Calculated properties

Cs4F19K3Mg6 (I4/mmm, no. 139) was studied in r2SCAN+rVV10, where its unit cell volume equals 913.3 Å³, its number of formula units Z equals 2 and its volume per atom equals 14.27 Å³.
Within MACE-MPA-0 (machine-learned potential), CrI6LiRb2 (P-3m1, no. 164) is found to have a conventional cell volume of 403.4 Å³ and a number of atoms in the cell of 10.
Within r2SCAN, KNaO5SmTa (P4/nmm, no. 129) is found to have a unit-cell volume of 266.4 Å³ and a number of formula units Z of 2.
Fe2O13Ta2Zr3 (Cm, no. 8) was studied in PBE, where its unit cell volume (Z = 2) equals 548.8 Å³.
Sc4MnPt5 (P4/mmm) was studied in r2SCAN, where its volume of the unit cell equals 171.8 Å³ and its number of atoms in the cell equals 10.
NaIBr6 (R-3) was studied in PBEsol+SOC, where its unit cell volume (hexagonal axes, 24 atoms) equals 767.2 Å³.
UIrSn2 (Immm) was studied in LDA, where its unit cell volume equals 698.0 Å³ and its number of formula units Z equals 8.
Within rev-vdW-DF2, CdInO4Sc (R3m, no. 160) is found to have a conventional cell volume (hexagonal axes) of 293.5 Å³ and a number of atoms in the cell of 21.